Cd3 F4 Se1 (Cc)
functional: r2SCAN
hole effective mass m_h* at 2° from [100]: 3.5 m_0
hole effective mass at 2° from the normal to the ab plane: 5.6 m_0
hole effective mass along b: 6.1 m_0

trigonal HfS2(0001)/monoclinic Lu2SiO5(20-1) heterojunction
functional: r2SCAN+rVV10 with HSE06 band edges
VBO (film − the substrate): 1.48 eV
CBO (film − the substrate): -3.19 eV

olivine-type lithium magnesium orthophosphate, 300 K
functional: r2SCAN
intragrain lattice thermal conductivity along a for a grain size of 100 nm: 3.5 W/m·K
grain-interior phonon thermal conductivity parallel to b at 100 nm grain size: 4.9 W/m·K
lattice contribution to the thermal conductivity along c within one grain of size 100 nm: 4.4 W/m·K

Sr2Rh3PdBi4 (P-4m2)
functional: r2SCAN+rVV10
unscreened free-electron (Drude) plasma energy: 4.03 eV
lowest of the three principal unscreened plasma energies: 2.63 eV
lowest-energy plasmon: 10.77 eV
LSPR quality factor −ε′/ε″ (λ = 633 nm): 0.37
α_s (opaque sample): 42 %
T_vis of a 10 nm film: 47 %

Fe1 Rh9 Ru2 (P4/mmm)
functional: r2SCAN
net magnetic moment μ: 0.00 μB per atom

B1 K2 Na1 P2 (C2/m), holes in the valence band
functional: HSE06 + spin-orbit coupling
(S²σ/τ)_max at room temperature: 8.6 ×10¹⁰ W/(m K² s)
(S²σ/τ)_max at T = 600 K: 16 ×10¹⁰ W/(m K² s)
(S²σ/τ)_max at T = 900 K: 22 ×10¹⁰ W/(m K² s)

CsMgI3 (P63/mmc), electrons
functional: r2SCAN + spin-orbit coupling
thermoelectric power at room temperature and a carrier density of 1e+18 cm⁻³: -456 uV/K
thermoelectric power at room temperature and a carrier density of 1e+19 cm⁻³: -263 uV/K
thermoelectric power at room temperature and a carrier density of 1e+20 cm⁻³: -104 uV/K
thermoelectric power at room temperature and a carrier density of 1e+21 cm⁻³: -26 uV/K

La4 S5 Y1 (I4/m)
functional: r2SCAN
K_0: 87 GPa

Co2 K1 Se3 (P21/m)
functional: r2SCAN
valence-band separation E_v1 − E_v2 within the VBM spin channel: 0.03 eV

ferrous telluride (FeTe) (I4/m)
functional: PBEsol
net magnetic moment μ: 0.86 μB per atom

monoclinic lanthanum orthotantalate, (012) surface plane, O termination above 2 O, from the bulk band edges
functional: HSE06
surface electron affinity χ: 2.61 eV

hexagonal GeSb2Te4 (R-3m)
functional: HSE06 + spin-orbit coupling
conductivity-to-relaxation-time ratio (undoped, a direction, 300 K): 0.018 ×10¹⁸ per Ω m s
conductivity-to-relaxation-time ratio (undoped, a direction, 600 K): 0.44 ×10¹⁸ per Ω m s
conductivity-to-relaxation-time ratio (undoped, a direction, 900 K): 1.9 ×10¹⁸ per Ω m s
intrinsic c-axis conductivity per unit relaxation time (σ_c/τ) at room temperature: 0.0016 ×10¹⁸ per Ω m s
intrinsic c-axis conductivity per unit relaxation time (σ_c/τ) at T = 600 K: 0.070 ×10¹⁸ per Ω m s
intrinsic c-axis conductivity per unit relaxation time (σ_c/τ) at T = 900 K: 0.51 ×10¹⁸ per Ω m s